According to r2SCAN+rVV10 shifted to the HSE06 gap, Li3(SO3)(OH) (P21/m) has an onset of direct absorption at 1 per μm of 6.89 eV, a calculated onset above band gap of 0.29 eV, an onset of direct absorption at 10 per μm of 7.08 eV, a direct absorption at 589 nm of 0.00 per μm and an efficiency of an ideal solar cell 0.5 μm thick by direct absorption of 0.0 %.

At the r2SCAN shifted to the HSE06 gap level, rhombohedral KGa(CO3)2 (R-3) shows an onset of direct absorption at 1 per μm of 6.66 eV, a calculated onset above band gap of 0.75 eV, an onset of direct absorption at 10 per μm of 6.95 eV, a direct absorption at 589 nm of 0.00 per μm and an efficiency of an ideal solar cell 0.5 μm thick by direct absorption of 0.0 %.

According to r2SCAN shifted to the HSE06 gap, monoclinic Zn2AlAsO6 (C2/c) has an onset of direct absorption at 1 per μm of 4.43 eV, a calculated onset above band gap of 0.12 eV, an onset of direct absorption at 10 per μm of 5.19 eV, a direct absorption at 589 nm of 0.00 per μm and an efficiency of an ideal solar cell 0.5 μm thick by direct absorption of 0.0 %.

At the r2SCAN shifted to the HSE06 gap level, tetragonal Li2NpCl6 (P42/mnm) shows an onset of direct absorption at 1 per μm of 4.32 eV, a calculated onset above band gap of 0.85 eV, an onset of direct absorption at 10 per μm of 4.67 eV, a direct absorption at 589 nm of 0.00 per μm and an efficiency of an ideal solar cell 0.5 μm thick by direct absorption of 0.3 %.

According to r2SCAN+U shifted to the HSE06 gap, rhombohedral ZnCrF6 (R-3) has an onset of direct absorption at 1 per μm of 3.23 eV, a calculated onset above band gap of 0.14 eV, an onset of direct absorption at 10 per μm of 4.99 eV, a direct absorption at 589 nm of 0.00 per μm and an efficiency of an ideal solar cell 0.5 μm thick by direct absorption of 1.8 %.

At the r2SCAN+rVV10 shifted to the HSE06 gap level, triclinic C8H9BrN2O4 (P-1) shows an onset of direct absorption at 1 per μm of 3.20 eV, a calculated onset above band gap of 0.14 eV, an onset of direct absorption at 10 per μm of 4.72 eV, a direct absorption at 589 nm of 0.00 per μm and an efficiency of an ideal solar cell 0.5 μm thick by direct absorption of 1.6 %.

According to r2SCAN shifted to the HSE06 gap, trigonal NaIn(BF4)2 (P-3) has an onset of direct absorption at 1 per μm of 6.11 eV, a calculated onset above band gap of 0.15 eV, an onset of direct absorption at 10 per μm of 6.11 eV, a direct absorption at 589 nm of 0.00 per μm and an efficiency of an ideal solar cell 0.5 μm thick by direct absorption of 0.0 %.

According to r2SCAN+rVV10 shifted to the HSE06 gap, monoclinic Cs5KH6 (C2/m) has an onset of direct absorption at 1 per μm of 3.32 eV, a calculated onset above band gap of 0.04 eV, an onset of direct absorption at 10 per μm of 4.04 eV, a direct absorption at 589 nm of 0.00 per μm and an efficiency of an ideal solar cell 0.5 μm thick by direct absorption of 2.1 %.

According to r2SCAN shifted to the HSE06 gap, hexagonal RbSrBO3 (P63/mmc) has an onset of direct absorption at 1 per μm of 5.90 eV, a calculated onset above band gap of 1.07 eV, an onset of direct absorption at 10 per μm of 7.63 eV, a direct absorption at 589 nm of 0.00 per μm and an efficiency of an ideal solar cell 0.5 μm thick by direct absorption of 0.0 %.

At the r2SCAN shifted to the HSE06 gap level, orthorhombic SrZnOSe (P212121) shows an onset of direct absorption at 1 per μm of 3.43 eV, a calculated onset above band gap of 0.06 eV, an onset of direct absorption at 10 per μm of 4.33 eV, a direct absorption at 589 nm of 0.00 per μm and an efficiency of an ideal solar cell 0.5 μm thick by direct absorption of 1.6 %.

According to r2SCAN shifted to the HSE06 gap, monoclinic Ba2BiNpO6 (C2/m) has an onset of direct absorption at 1 per μm of 3.24 eV, a calculated onset above band gap of 0.33 eV, an onset of direct absorption at 10 per μm of 4.29 eV, a direct absorption at 589 nm of 0.00 per μm and an efficiency of an ideal solar cell 0.5 μm thick by direct absorption of 2.4 %.

At the r2SCAN+U shifted to the HSE06 gap level, TlTi2F7 (Cmmm) shows an onset of direct absorption at 1 per μm of 3.37 eV, a calculated onset above band gap of 0.21 eV, an onset of direct absorption at 10 per μm of 5.38 eV, a direct absorption at 589 nm of 0.00 per μm and an efficiency of an ideal solar cell 0.5 μm thick by direct absorption of 0.7 %.

At the r2SCAN+rVV10 shifted to the HSE06 gap level, rhombohedral Mg3HgBr8 (R-3m) shows an onset of direct absorption at 1 per μm of 3.45 eV, a calculated onset above band gap of 0.60 eV, an onset of direct absorption at 10 per μm of 4.53 eV, a direct absorption at 589 nm of 0.00 per μm and an efficiency of an ideal solar cell 0.5 μm thick by direct absorption of 1.7 %.

At the r2SCAN+rVV10 shifted to the HSE06 gap level, monoclinic C14H13AgClN5O4 (P21/m) shows an onset of direct absorption at 1 per μm of 2.96 eV, a calculated onset above band gap of 0.13 eV, an onset of direct absorption at 10 per μm of 3.54 eV, a direct absorption at 589 nm of 0.00 per μm and an efficiency of an ideal solar cell 0.5 μm thick by direct absorption of 3.8 %.

According to r2SCAN+rVV10 shifted to the HSE06 gap, triclinic C10H20CuN2O4 (P1) has an onset of direct absorption at 1 per μm of 5.26 eV, a calculated onset above band gap of 1.17 eV, an onset of direct absorption at 10 per μm of 5.50 eV, a direct absorption at 589 nm of 0.00 per μm and an efficiency of an ideal solar cell 0.5 μm thick by direct absorption of 0.0 %.

At the r2SCAN+rVV10 shifted to the HSE06 gap level, monoclinic K2TeCl6 (P21/c) shows an onset of direct absorption at 1 per μm of 3.64 eV, a calculated onset above band gap of 0.21 eV, an onset of direct absorption at 10 per μm of 3.76 eV, a direct absorption at 589 nm of 0.00 per μm and an efficiency of an ideal solar cell 0.5 μm thick by direct absorption of 0.7 %.